* SnCuMg$_2$ (space group P2$_1$/m): DFT-r2SCAN E$_{hull}$ 114 meV atom⁻¹, cohesive energy (E$_{coh}$) 2.74 eV per atom, electronic DOS g(E$_F$) 0.27 per eV per atom, bare Sommerfeld coefficient 2.60 mJ/(mol K²), theoretical density 4.90 g cm⁻³, heat of formation with spin-orbit effects included -0.096 eV per atom
* Al$_3$Zn$_2$Ag$_7$ (space group P2/m): DFT-r2SCAN E$_{hull}$ 75 meV atom⁻¹, cohesive energy (E$_{coh}$) 2.80 eV per atom, electronic DOS g(E$_F$) 0.27 per eV per atom, bare Sommerfeld coefficient 7.7 mJ/(mol K²), theoretical density 8.07 g cm⁻³
* Pd$_{12}$La$_3$Ca (space group P4/mmm): DFT-r2SCAN E$_{hull}$ 16 meV atom⁻¹, cohesive energy (E$_{coh}$) 4.69 eV per atom, electronic DOS g(E$_F$) 0.27 per eV per atom, bare Sommerfeld coefficient 10.2 mJ/(mol K²), theoretical density 9.89 g cm⁻³
* CrHf$_6$Sb$_2$ (space group P$\bar{6}$2m): DFT-r2SCAN E$_{hull}$ 24 meV atom⁻¹, cohesive energy (E$_{coh}$) 5.56 eV per atom, electronic DOS g(E$_F$) 0.53 per eV per atom, bare Sommerfeld coefficient 11.25 mJ/(mol K²), theoretical density 11.98 g cm⁻³, heat of formation with spin-orbit effects included -0.369 eV per atom
* RhNi$_2$CoSc$_4$ (space group R$\bar{3}$m): DFT-r2SCAN E$_{hull}$ 19 meV atom⁻¹, cohesive energy (E$_{coh}$) 5.01 eV per atom, electronic DOS g(E$_F$) 0.62 per eV per atom, bare Sommerfeld coefficient 11.68 mJ/(mol K²), theoretical density 5.96 g cm⁻³
* InNi$_2$Mg$_3$ (space group Fd$\bar{3}$m): DFT-r2SCAN E$_{hull}$ 3 meV atom⁻¹, cohesive energy (E$_{coh}$) 2.97 eV per atom, electronic DOS g(E$_F$) 0.47 per eV per atom, bare Sommerfeld coefficient 6.66 mJ/(mol K²), theoretical density 4.96 g cm⁻³
* AuRhTa$_6$ (space group Pm$\bar{3}$): DFT-r2SCAN E$_{hull}$ 27 meV atom⁻¹, cohesive energy (E$_{coh}$) 7.29 eV per atom, electronic DOS g(E$_F$) 0.79 per eV per atom, bare Sommerfeld coefficient 14.88 mJ/(mol K²), theoretical density 16.62 g cm⁻³, heat of formation with spin-orbit effects included -0.232 eV per atom
* NiP (space group Pbca): DFT-r2SCAN E$_{hull}$ 17 meV atom⁻¹, cohesive energy (E$_{coh}$) 4.49 eV per atom, electronic DOS g(E$_F$) 0.29 per eV per atom, bare Sommerfeld coefficient 1.38 mJ/(mol K²), theoretical density 5.96 g cm⁻³
* Pt$_2$PdSrGe$_2$ (space group P$\bar{3}$m1): DFT-r2SCAN E$_{hull}$ 11 meV atom⁻¹, cohesive energy (E$_{coh}$) 4.94 eV per atom, electronic DOS g(E$_F$) 0.40 per eV per atom, bare Sommerfeld coefficient 5.64 mJ/(mol K²), theoretical density 10.45 g cm⁻³, heat of formation with spin-orbit effects included -0.753 eV per atom
* ZnY$_4$Se$_3$ (space group I4/mmm): DFT-r2SCAN E$_{hull}$ 13 meV atom⁻¹, cohesive energy (E$_{coh}$) 4.83 eV per atom, electronic DOS g(E$_F$) 0.34 per eV per atom, bare Sommerfeld coefficient 6.48 mJ/(mol K²), theoretical density 5.63 g cm⁻³
* Y2Ru2Sn (space group Immm): DFT-r2SCAN E$_{hull}$ 46 meV atom⁻¹, cohesive energy (E$_{coh}$) 5.32 eV per atom, electronic DOS g(E$_F$) 0.67 per eV per atom, bare Sommerfeld coefficient 7.95 mJ/(mol K²), theoretical density 7.71 g cm⁻³, heat of formation with spin-orbit effects included -0.503 eV per atom
* Zn$_4$AgLa$_2$Si$_3$ (space group P$\bar{4}$m2): DFT-r2SCAN E$_{hull}$ 42 meV atom⁻¹, cohesive energy (E$_{coh}$) 3.53 eV per atom, electronic DOS g(E$_F$) 0.24 per eV per atom, bare Sommerfeld coefficient 5.6 mJ/(mol K²), theoretical density 6.40 g cm⁻³
* Ga$_2$ZnCo$_3$ (space group P4/mmm): DFT-r2SCAN E$_{hull}$ 33 meV atom⁻¹, cohesive energy (E$_{coh}$) 3.67 eV per atom, electronic DOS g(E$_F$) 0.35 per eV per atom, bare Sommerfeld coefficient 4.98 mJ/(mol K²), theoretical density 9.01 g cm⁻³
* Al$_7$In$_6$ (space group R$\bar{3}$m): DFT-r2SCAN E$_{hull}$ 138 meV atom⁻¹, cohesive energy (E$_{coh}$) 2.90 eV per atom, electronic DOS g(E$_F$) 0.39 per eV per atom, bare Sommerfeld coefficient 12.1 mJ/(mol K²), theoretical density 5.37 g cm⁻³
* Ni$_3$Fe (space group R$\bar{3}$m): DFT-r2SCAN E$_{hull}$ 122 meV atom⁻¹, cohesive energy (E$_{coh}$) 4.66 eV per atom, electronic DOS g(E$_F$) 0.86 per eV per atom, bare Sommerfeld coefficient 8.08 mJ/(mol K²), theoretical density 8.88 g cm⁻³
* EuCrF5 (space group P21/c): r2SCAN+U E$_{hull}$ 33 meV atom⁻¹, electronic DOS g(E$_F$) 0.68 per eV per atom, bare Sommerfeld coefficient 11.27 mJ/(mol K²), theoretical density 4.64 g cm⁻³
* Mg2NbRh5B2 (space group P4/mbm): DFT-r2SCAN E$_{hull}$ 49 meV atom⁻¹, cohesive energy (E$_{coh}$) 5.51 eV per atom, electronic DOS g(E$_F$) 0.35 per eV per atom, bare Sommerfeld coefficient 8.2 mJ/(mol K²), theoretical density 8.44 g cm⁻³
* RhBaSi$_2$ (space group Cmcm): DFT-r2SCAN E$_{hull}$ 54 meV atom⁻¹, cohesive energy (E$_{coh}$) 4.92 eV per atom, electronic DOS g(E$_F$) 0.36 per eV per atom, bare Sommerfeld coefficient 3.36 mJ/(mol K²), theoretical density 5.68 g cm⁻³
* RuScH (space group Pmma): DFT-r2SCAN E$_{hull}$ 0.0 meV atom⁻¹, cohesive energy (E$_{coh}$) 4.84 eV per atom, electronic DOS g(E$_F$) 0.16 per eV per atom, bare Sommerfeld coefficient 1.14 mJ/(mol K²), theoretical density 6.84 g cm⁻³
* Ga$_3$Au$_3$Pd (space group C2/m): DFT-r2SCAN E$_{hull}$ 94 meV atom⁻¹, cohesive energy (E$_{coh}$) 3.50 eV per atom, electronic DOS g(E$_F$) 0.24 per eV per atom, bare Sommerfeld coefficient 3.99 mJ/(mol K²), theoretical density 11.76 g cm⁻³, heat of formation with spin-orbit effects included -0.238 eV per atom
* Cu$_4$Ni$_{15}$Ta (space group P4/mmm): DFT-r2SCAN E$_{hull}$ 44 meV atom⁻¹, cohesive energy (E$_{coh}$) 4.69 eV per atom, electronic DOS g(E$_F$) 0.73 per eV per atom, bare Sommerfeld coefficient 34.4 mJ/(mol K²), theoretical density 9.96 g cm⁻³, heat of formation with spin-orbit effects included -0.026 eV per atom
* Ga$_2$Mg$_2$Ca$_5$ (space group Cmce): DFT-r2SCAN E$_{hull}$ 111 meV atom⁻¹, cohesive energy (E$_{coh}$) 2.37 eV per atom, electronic DOS g(E$_F$) 0.81 per eV per atom, bare Sommerfeld coefficient 17.10 mJ/(mol K²), theoretical density 2.31 g cm⁻³
* RhNbTaTi (space group P4mm): DFT-r2SCAN E$_{hull}$ 67 meV atom⁻¹, cohesive energy (E$_{coh}$) 6.50 eV per atom, electronic DOS g(E$_F$) 0.60 per eV per atom, bare Sommerfeld coefficient 5.68 mJ/(mol K²), theoretical density 10.72 g cm⁻³, heat of formation with spin-orbit effects included -0.374 eV per atom
* Cr$_2$C (space group P$\bar{3}$m1): DFT-r2SCAN E$_{hull}$ 82 meV atom⁻¹, cohesive energy (E$_{coh}$) 4.78 eV per atom, electronic DOS g(E$_F$) 0.71 per eV per atom, bare Sommerfeld coefficient 5.04 mJ/(mol K²), theoretical density 6.35 g cm⁻³